Calculated properties

Crystal, Symmetry, Method, Remark, Result
La6CBi2, "Fm-3m, no. 225", r²SCAN+rVV10, elastically unstable, mass density 7.85 g cm⁻³
Au5SiP, "P4/mmm, no. 123", rMS-RPBEl, -, DOS near E_F (about ±0.2 eV) 0.289 states/eV per atom
MgAg2Zn, Imm2, r2SCAN meta-GGA, -, wavelength of the dip in R(λ) 530 nm; minimum reflectance of the dip 70 %
L21 CuNi2Sb, -, r2SCAN meta-GGA, -, Fermi-level density of states g(E_F) in the presence of SOC 0.47 per eV per atom